Simulation summary

## a-Ge31As8Se61
a learned potential results
density: 4.161 g/cm³
number density: 32.680 atoms/nm³
mean coordination: 2.706

## CaSnF6 (R-3), O incorporated on the F sublattice, at the allowed chemical potentials that minimize its formation energy
r2SCAN with HSE06 band edges results
formation energy with Fermi level in mid gap: 2.18 eV

## Sm2ErYP4 (P2/m), neutral P-site vacancy, phosphorus-rich environment, lattice site 2n at (x, y, z) = (0.26, 0.5, 0.25)
r2SCAN meta-GGA results
unrelaxed formation energy: 3.57 eV

## Li2Ba7SrMn2W2Te2O24 (R3m)
r2SCAN+U results
density: 6.53 g/cm³
energy above competing phases: 44 meV/atom

## EuCdSn (P63mc)
r2SCAN+U results
mean spins with what they induce (Eu): 7.01 μB

## MoFeRuZn (F-43m)
r2SCAN meta-GGA results
log moment slope with log volume: 1.69
hydrostatic bulk modulus: 202 GPa

## Ac2SeCl2 (R-3m)
r2SCAN+rVV10 results
formation energy: -2.33 eV/atom

## Rb2KV2F7 (I4/mmm)
r2SCAN+U results
electron mass (in the ab plane): 0.53 m_e
electron mass (along c): 0.68 m_e

## PdGe2 (Fm-3m), (100) surface, ending in half a plane of Pd over 2 Ge
r2SCAN meta-GGA results
surface energy: 0.71 J/m2

## Ag5In2F12 (C2/m)
r2SCAN meta-GGA results
other spins edge below the valence band top: 0.02 eV
other spins edge above the conduction band bottom: 1.14 eV

## amorphous 50.6SiO2-20.5Al2O3-28.9SrO (mol%)
r2SCAN+rVV10 results
remark: a learned potential made the glass
density: 3.08 g/cm³

## ScGeO (P4/nmm)
r2SCAN meta-GGA results
electrons per atom (filled shells, Sc 3d): 1.4
band centre from the Fermi level (filled shells, Sc 3d): -4.49 eV
electrons per atom (filled shells, Ge 4s): 1.4
band centre from the Fermi level (filled shells, Ge 4s): -8.33 eV
electrons per atom (filled shells, Ge 4p): 2.8
band centre from the Fermi level (filled shells, Ge 4p): -3.14 eV